Calculated properties

Measurements on AgNbO3 (phase not stated) find a band gap of 2.7 eV. HSE06 hybrid DFT predicts that AgNbO3 in Cmcm has a computed band gap of 2.42 eV.

HSE06 + SOC predicts that hole-type charge carriers in Sr₂GeF₈ in #12 has a Seebeck coefficient at 600 K (doping 1e+18 per cm³) of 766 μV/K, a Seebeck coefficient at 600 K (doping 1e+19 per cm³) of 568 μV/K, a Seebeck coefficient at 600 K (doping 1e+20 per cm³) of 369 μV/K and a Seebeck coefficient at 600 K (doping 1e+21 per cm³) of 166 μV/K.

Measurements on FeAsS (P21/c) at ambient pressure find a band gap of 0.78 eV. HSE06 hybrid DFT gives FeAsS in P21/c (at 1.5 GPa) a computed smallest direct gap of 1.649 eV.

MACE-MPA-0 (machine-learned potential) predicts that CaRhSn in #129 has a lowest optical phonon at the zone centre (negative if imaginary) of 73.47 cm⁻¹.

r²SCAN+U+rVV10 gives TlAgCoBr₄ in #82 an effective density of valence states at 300 K of 9.1e+19 per cm³, a distance to the next valence band of its spin of 0.02 eV and a distance to the valence top of the other spin of 0.07 eV.

r²SCAN+U predicts that LaCu3Ni4O12 in Im-3 has an electrons per atom (filled shells, Ni 3d) of 8.0, a band centre from the Fermi level (filled shells, Ni 3d) of -3.72 eV, an electrons per atom (filled shells, O 2p) of 4.9 and a band centre from the Fermi level (filled shells, O 2p) of -3.30 eV.

HSE06 hybrid DFT predicts that MgZn₃Te₄ in #215 has an electron effective mass of 0.13 electron masses.

r2SCAN meta-GGA gives the Ba_La–La_Ba double antisite in BaLa₂MnS₅ in #140 (charge: 0) an energy to exchange two nearby atoms of 1.25 eV.